formula; space group; case; theory; remark; result
TaNbCo5Ni intermetallic; #123; -; PBEsol+DMFT; -; "largest persistent d-electron local moment in the paramagnet 0.234 μ_B; maximum equal-time d-shell moment 1.727 μ_B"
FeCo2Ga; Fm-3m; +1.6% biaxial strain in the (001) plane; PBEsol+DMFT; -; "largest persistent d-electron local moment in the paramagnet 2.590 μ_B; maximum equal-time d-shell moment 2.792 μ_B"
Fe3Ni3Sb2As; P-6; -; PBEsol+DMFT; not the ground state; "largest persistent d-electron local moment in the paramagnet 2.096 μ_B; maximum equal-time d-shell moment 2.489 μ_B"
Hf3NbO8 (hafnium niobium oxide); #65; uniaxial strain ∥ [010]: +4.5%, transverse dimensions constant; PBEsol+DMFT; -; "largest persistent d-electron local moment in the paramagnet 0.943 μ_B; maximum equal-time d-shell moment 1.483 μ_B"
Co2Pt2Cu3 intermetallic; #107; -; PBEsol+DMFT; -; "largest persistent d-electron local moment in the paramagnet 1.607 μ_B; maximum equal-time d-shell moment 1.848 μ_B"
Rb2CsRhF6 (rubidium cesium rhodium fluoride); #225; -; PBEsol+DMFT; -; "largest persistent d-electron local moment in the paramagnet 0.000 μ_B; maximum equal-time d-shell moment 0.798 μ_B"
Ti3MoRu3Co; P4mm; -; PBEsol+DMFT; -; "largest persistent d-electron local moment in the paramagnet 0.851 μ_B; maximum equal-time d-shell moment 1.813 μ_B; quasiparticle mass renormalization 1.852"
TiSiC2; #115; -1.5% uniaxial deformation along [110]; PBEsol+DMFT; -; "largest persistent d-electron local moment in the paramagnet 0.035 μ_B; maximum equal-time d-shell moment 1.442 μ_B"